First-principles data

formula	system	measured	functional	remark	result
Re (0001)/X2 oxyorthosilicate-type Y2SiO5 (001) stack	-	-	r2SCAN+rVV10 with HSE06 band edges	-	n-SBH 2.80 eV
ZnO (0001)/RuGa interface	-	-	r2SCAN with HSE06 band edges	this method failed its lab check	n-SBH -0.29 eV; p-SBH 2.79 eV
ZrAl3 (001) on an AlInP2 (001) [zincblende (100)] substrate	-	-	r2SCAN+rVV10 with HSE06 band edges	this method failed a lab check: a barrier's change between two metals on one substrate	n-SBH 1.35 eV; p-SBH 0.840 eV
ZnTe (110)/YSn3 interface	-	-	r2SCAN with HSE06 band edges	this method failed its lab check	n-SBH 1.04 eV; p-SBH 0.92 eV
Pd (111)/rock salt-type BaO (110) stack	-	-	r2SCAN+rVV10 with HSE06 band edges	-	n-SBH 1.46 eV
TiAlN2 (001) [rock salt (100)] on a SrMg2N2 (10-11) substrate	-	-	r2SCAN+rVV10 with HSE06 band edges	this method failed a lab check: a barrier's change between two metals on one substrate	n-SBH -0.00632 eV; p-SBH 2.95 eV
P6/mmm VB2(10-12) on F-43m ScNiBi(110)	-	-	r2SCAN+rVV10 with HSE06 band edges	this method failed a lab check: a barrier's change between two metals on one substrate	n-SBH 0.33 eV; p-SBH -0.12 eV
TiN (110)–1L phosphorene interface	-	-	r2SCAN+rVV10 with HSE06 band edges	the sheet didn't stay whole; this method failed a lab check: a barrier's change between two contacts, against spectra	n-SBH 0.434 eV; p-SBH 1.08 eV
BaSi on AlN(000-1)	-	-	r2SCAN with HSE06 band edges	this method failed its lab check	n-SBH 2.89 eV; p-SBH 2.72 eV
C49-TiSi2 on Si(110), with segregated Au	-	-	r2SCAN with HSE06 band edges	this method failed its lab check	n-SBH 0.71 eV; p-SBH 0.41 eV
Ga_Si substitutional impurity at the WSi2(110)∥Si(111) interface	incorporated dose: 1.95x10^14 at/cm2	-	HSE	a nearly equal site gives another shift; an idealized interface; the same calculation in r2SCAN failed its lab check	Schottky barrier height for electrons 0.79 eV; Φ_Bp 0.37 eV
Mo2N (001) on a TmNiSb (100) substrate, lattice match 3	-	-	r2SCAN+rVV10 with HSE06 band edges	this method failed a lab check: a barrier's change between two metals on one substrate; 4f levels left out	n-SBH 0.155 eV; p-SBH 0.228 eV
Re (0001) on a Cr2O3 (01-12) substrate, lattice match 2	-	-	r2SCAN+rVV10 with HSE06 band edges	this method failed a lab check: a barrier's change between two metals on one substrate	n-SBH 1.80 eV; p-SBH 2.74 eV
AlGaAs2 (001)/Sb interface	-	-	r2SCAN with HSE06 band edges	this method failed a lab check: a barrier's change between two contacts on one III–V crystal; this method failed a lab check: a barrier's change between two nitrides or other such compounds on Si or Ge	n-SBH 0.99 eV; p-SBH 0.75 eV
AlAs (001)/Y3Ge5 interface	-	-	r2SCAN with HSE06 band edges	this method failed a lab check: a barrier's change between two contacts on one III–V crystal; this method failed a lab check: a barrier's change between two nitrides or other such compounds on Si or Ge	n-SBH 0.64 eV; p-SBH 1.36 eV
VN (100)–1L α-In2Se3 (octahedral In down) interface	-	-	r2SCAN+rVV10 with HSE06 band edges	this method failed a lab check: a barrier's change between two contacts, against spectra	n-SBH -0.541 eV; p-SBH 2.08 eV
GaSb (110)/Au interface	-	Au on GaSb: Schottky barrier for electrons = 0.61 eV (298 K, vacuum-cleaved surface, capacitance intercept), Schottky barrier for holes = 0.1 eV (excess group-V element expected at interface)	r2SCAN with HSE06 band edges	this method failed a lab check: a barrier's change between two contacts on one III–V crystal; this method failed a lab check: a barrier's change between two nitrides or other such compounds on Si or Ge	n-SBH 0.472 eV; p-SBH 0.0654 eV
Si (110)/YSb interface	-	-	r2SCAN with HSE06 band edges	this method failed a lab check: a barrier's change between two nitrides or other such compounds on Si or Ge	n-SBH 0.737 eV; p-SBH 0.382 eV
Nb (100)–1L SnO interface	-	-	r2SCAN+rVV10 with HSE06 band edges	the sheet didn't stay whole; this method failed a lab check: a barrier's change between two contacts, against spectra	n-SBH 2.009 eV; p-SBH 1.979 eV
PdCoO2 (0001) on a Rb2TeCl6 (111) substrate	-	-	r2SCAN+rVV10 with HSE06 band edges	this method failed a lab check: a barrier's change between two metals on one substrate	n-SBH 1.33 eV; p-SBH 1.75 eV
Ta (100)–1L MoTe2 interface	-	-	r2SCAN+rVV10 with HSE06 band edges	the sheet didn't stay whole; this method failed a lab check: a barrier's change between two contacts, against spectra	n-SBH 0.617 eV; p-SBH 0.759 eV
Co2AlSi2 (11-20) on a ScN (100) substrate	-	-	r2SCAN+rVV10 with HSE06 band edges	this method failed a lab check: a barrier's change between two metals on one substrate	n-SBH -0.16 eV; p-SBH 1.08 eV
RhAs on GaAs(001)	-	-	r2SCAN with HSE06 band edges	this method failed its lab check	n-SBH 0.78 eV; p-SBH 0.45 eV
Au (110) on a Ba3As14 (010) substrate	-	-	r2SCAN+rVV10 with HSE06 band edges	this method failed a lab check: a barrier's change between two metals on one substrate	n-SBH 0.89 eV; p-SBH 0.87 eV
ZrAl3 (101) on a LiZnP (110) substrate	-	-	r2SCAN+rVV10 with HSE06 band edges	this method failed a lab check: a barrier's change between two metals on one substrate	n-SBH 0.783 eV; p-SBH 1.07 eV
BAs (110)/Ta interface	-	-	r2SCAN with HSE06 band edges	this method failed a lab check: a barrier's change between two contacts on one III–V crystal; this method failed a lab check: a barrier's change between two nitrides or other such compounds on Si or Ge	n-SBH 1.02 eV; p-SBH 0.74 eV
Pm-3m NdZn(110) on P4/nmm SnO(001)	-	-	r2SCAN+rVV10 with HSE06 band edges	this method failed a lab check: a barrier's change between two metals on one substrate; 4f levels left out	n-SBH -0.26 eV; p-SBH 0.50 eV
Ge (111)/CoSn2 interface	-	-	r2SCAN with HSE06 band edges	this method failed its lab check	n-SBH 0.70 eV; p-SBH -0.05 eV
In(101) on La-ended La2SiO5(010) (X1 oxyorthosilicate structure)	-	-	r2SCAN+rVV10 with HSE06 band edges	-	n-SBH 2.18 eV
VN on AlN(000-1)	-	-	r2SCAN with HSE06 band edges	this method failed its lab check	n-SBH 3.11 eV; p-SBH 2.50 eV
PtCoO2 (11-20) on a Na4OI2 (001) substrate	-	-	r2SCAN+rVV10 with HSE06 band edges	this method failed a lab check: a barrier's change between two metals on one substrate	n-SBH 2.21 eV; p-SBH 1.52 eV
Ag (100) on an AgScO2 (01-12) substrate	-	-	r2SCAN+rVV10 with HSE06 band edges	this method failed a lab check: a barrier's change between two metals on one substrate	n-SBH 1.45 eV; p-SBH 2.07 eV